First-principles data

amorphous Se-As-Sb (33 at.% As and 26 at.% Sb, balance Se)
functional: r²SCAN+rVV10
remark: a learned potential made the glass
phonon entropy at room temperature: 5.16 k_B per atom
zero-point energy (ZPE): 24.0 meV atom⁻¹

Ba2PtAuAl4 intermetallic (space group Amm2)
functional: DFT-r2SCAN
E above hull: 16 meV atom⁻¹
atomisation energy per atom: 4.16 eV atom⁻¹
DOS at E_F: 0.50 per eV per atom
γ_bare: 9.36 mJ/(mol K²)
mass per unit volume: 6.45 g/cm^3
DFT+SOC formation energy: -0.725 eV atom⁻¹

Nb2Co4AlGa (space group I-4m2)
functional: PBEsol+DMFT
γ_el: 15.760 mJ/(mol K²)

Y2CuZn4Al3 intermetallic (space group P-4m2)
functional: DFT-r2SCAN
E above hull: 71 meV atom⁻¹
atomisation energy per atom: 3.26 eV atom⁻¹
DOS at E_F: 0.32 per eV per atom
γ_bare: 7.6 mJ/(mol K²)
mass per unit volume: 5.41 g/cm^3

AgIn with Ni substituted for 4 of the 10 Ag atoms
functional: DFT-r2SCAN
remark: it fails the test of stability
ΔV/V on formation from the elements: -6.32 %
formation enthalpy: -0.0405 eV/atom
E_hull (compound itself excluded from the hull): 0.099 eV/atom

GaO (gallium oxide) (space group Imm2)
functional: self-consistent phonons (a learned potential corrected by r²SCAN+rVV10, on DFT's structure as the potential relaxed it when warm)
degree of anharmonicity σ at 600 K from SCPH with a machine-learned potential corrected to r2SCAN, neglecting zero-point vibrations: 0.28
static ω of the softest cell-doubling phonon (T = 600 K, SCPH, r²SCAN-corrected ML potential): 18 cm-1
static-limit frequency of the softest q = 0 optical phonon at 600 K from SCPH with a machine-learned force field corrected to r²SCAN: 144 cm-1
static ω of the lowest optical phonon at Γ (if polar, T = 600 K, SCPH, r²SCAN-corrected ML potential): 144 cm-1
minimum static SCPH frequency in the supercell at 600 K with a machine-learned potential corrected to r2SCAN: 18 cm-1
vibrational entropy at 600 K from SCPH with an r2SCAN-corrected machine-learning potential: 71.8 J/(mol K)

PaHSeCl (space group R3m)
functional: r²SCAN+rVV10
E above hull: 26 meV atom⁻¹
atomisation energy per atom: 4.80 eV atom⁻¹
DOS at E_F: 0.43 per eV per atom
γ_bare: 4.00 mJ/(mol K²)
mass per unit volume: 6.70 g/cm^3
DFT+SOC formation energy: -1.495 eV atom⁻¹

ZrTi5O3 (zirconium titanium oxide) (space group P31m)
functional: PBEsol+DMFT
γ_el: 8.649 mJ/(mol K²)

NaLa2PtO6 (space group P21/c)
functional: DFT-r2SCAN
E above hull: 2 meV atom⁻¹
atomisation energy per atom: 5.56 eV atom⁻¹
DOS at E_F: 0.31 per eV per atom
γ_bare: 7.4 mJ/(mol K²)
mass per unit volume: 7.33 g/cm^3
DFT+SOC formation energy: -2.418 eV atom⁻¹

Hf3ZrSb2P2 (space group P3m1)
functional: DFT-r2SCAN
E above hull: 0.0 meV atom⁻¹
atomisation energy per atom: 5.73 eV atom⁻¹
DOS at E_F: 0.22 per eV per atom
γ_bare: 4.16 mJ/(mol K²)
mass per unit volume: 9.33 g/cm^3
DFT+SOC formation energy: -1.152 eV atom⁻¹

K3Pb2ZrS6 (potassium lead zirconium sulfide) (space group C2/m)
functional: r²SCAN+rVV10
E above hull: 5 meV atom⁻¹
atomisation energy per atom: 4.06 eV atom⁻¹
DOS at E_F: 0.39 per eV per atom
γ_bare: 11.2 mJ/(mol K²)
mass per unit volume: 4.36 g/cm^3
DFT+SOC formation energy: -1.239 eV atom⁻¹

SrIn2GeSi (space group P3m1)
functional: DFT-r2SCAN
E above hull: 62 meV atom⁻¹
atomisation energy per atom: 3.36 eV atom⁻¹
DOS at E_F: 0.08 per eV per atom
γ_bare: 0.95 mJ/(mol K²)
mass per unit volume: 5.26 g/cm^3